compound & space group & method & result \\
\hline
Al3Ga5Sr2 & P-4m2, #115 & r2SCAN & distance between the nearest gallium and aluminum atoms 2.55 angstrom; NN Ga–Ga separation 2.63 angstrom; NN Al–Al separation 2.66 angstrom; distance between the nearest strontium and gallium atoms 3.38 angstrom \\
Cs4PaU3O12 & Im-3m & r²SCAN+U & distance between the nearest uranium and oxygen atoms 2.19 angstrom; distance between the nearest protactinium and oxygen atoms 2.21 angstrom; distance between the nearest cesium and oxygen atoms 3.11 angstrom \\
elpasolite cesium sodium gadolinium chloride & - & r²SCAN+rVV10 & distance between the nearest gadolinium and chlorine atoms 2.65 angstrom; distance between the nearest sodium and chlorine atoms 2.70 angstrom; distance between the nearest cesium and chlorine atoms 3.78 angstrom \\
IrRuScY & F-43m, #216 & r2SCAN & distance between the nearest scandium and ruthenium atoms 2.86 angstrom; distance between the nearest yttrium and iridium atoms 2.86 angstrom; distance between the nearest yttrium and ruthenium atoms 2.86 angstrom \\
Bi6TiO16P2 & C2, #5 & r2SCAN & distance between the nearest phosphorus and oxygen atoms 1.51 angstrom; distance between the nearest titanium and oxygen atoms 1.86 angstrom; distance between the nearest bismuth and oxygen atoms 2.19 angstrom \\
PtNiCoHf & Pmmm, #47 & r2SCAN & distance between the nearest hafnium and cobalt atoms 2.66 angstrom; distance between the nearest nickel and platinum atoms 2.66 angstrom \\
U2P3O12 & Cc, #9 & r²SCAN+U & distance between the nearest phosphorus and oxygen atoms 1.52 angstrom; distance between the nearest uranium and oxygen atoms 2.15 angstrom \\
ZnAl2TeSe3 & P1 & r²SCAN+rVV10 & distance between the nearest aluminum and selenium atoms 2.40 angstrom; distance between the nearest zinc and selenium atoms 2.47 angstrom; distance between the nearest aluminum and tellurium atoms 2.60 angstrom \\
HfNbMn4 & P-3m1 & r2SCAN & NN Mn–Mn separation 2.47 angstrom; distance between the nearest niobium and manganese atoms 2.91 angstrom; distance between the nearest hafnium and manganese atoms 2.94 angstrom \\
Pu2TlCs3Cl9 & C2/m, #12 & r²SCAN+U & distance between the nearest plutonium and chlorine atoms 2.72 angstrom; distance between the nearest thallium and chlorine atoms 3.06 angstrom; distance between the nearest cesium and chlorine atoms 3.62 angstrom \\
In5AgSr & P4/mmm, #123 & r2SCAN & distance between the nearest silver and indium atoms 2.90 angstrom; NN In–In separation 3.09 angstrom; distance between the nearest strontium and indium atoms 3.34 angstrom \\
Ag3InF6 & R-3c & r2SCAN & distance between the nearest indium and fluorine atoms 2.08 angstrom; distance between the nearest silver and fluorine atoms 2.39 angstrom \\
Y3ZnGa3Sn2 & P-62m & r2SCAN & distance between the nearest zinc and gallium atoms 2.74 angstrom; distance between the nearest yttrium and zinc atoms 2.81 angstrom; distance between the nearest gallium and tin atoms 2.89 angstrom \\
Pt2LaSrP2 & P63/mmc, #194 & r2SCAN & distance between the nearest platinum and phosphorus atoms 2.41 angstrom; distance between the nearest lanthanum and phosphorus atoms 3.16 angstrom; distance between the nearest strontium and platinum atoms 3.26 angstrom \\
Sr2RhPd3As4 & P-4m2 & r2SCAN & distance between the nearest palladium and arsenic atoms 2.53 angstrom; distance between the nearest rhodium and arsenic atoms 2.54 angstrom; distance between the nearest strontium and arsenic atoms 3.32 angstrom \\
CoPd5 & P-62m & r2SCAN & NN Pd–Pd separation 2.67 angstrom; distance between the nearest cobalt and palladium atoms 2.72 angstrom \\
ZnSrSbI & R-3m, #166 & r²SCAN+rVV10 & distance between the nearest zinc and antimony atoms 2.72 angstrom; distance between the nearest strontium and iodine atoms 3.24 angstrom \\
CuZr2 & C2/m, #12 & r2SCAN & NN Cu–Cu separation 2.50 angstrom; distance between the nearest zirconium and copper atoms 2.69 angstrom \\
ZrInRbF6 & P-31c, #163 & r2SCAN & distance between the nearest zirconium and fluorine atoms 2.02 angstrom; distance between the nearest indium and fluorine atoms 2.73 angstrom; distance between the nearest rubidium and fluorine atoms 2.93 angstrom \\
Cu2PO4 & P-1, #2 & r2SCAN & distance between the nearest phosphorus and oxygen atoms 1.51 angstrom; distance between the nearest copper and oxygen atoms 1.85 angstrom \\
Mg4Ag5 & P63/mcm & r2SCAN & distance between the nearest magnesium and silver atoms 2.69 angstrom; NN Ag–Ag separation 2.85 angstrom; NN Mg–Mg separation 2.85 angstrom \\
Mn7BiO12 & Im-3, #204 & r2SCAN & distance between the nearest manganese and oxygen atoms 1.93 angstrom; distance between the nearest bismuth and oxygen atoms 2.65 angstrom \\
Ag6AtCl5 & C2/m & r2SCAN & distance between the nearest silver and chlorine atoms 2.67 angstrom; distance between the nearest silver and astatine atoms 3.00 angstrom \\
Tl3TiCl7 & Cm & r²SCAN+rVV10 & distance between the nearest titanium and chlorine atoms 2.33 angstrom; distance between the nearest thallium and chlorine atoms 2.76 angstrom \\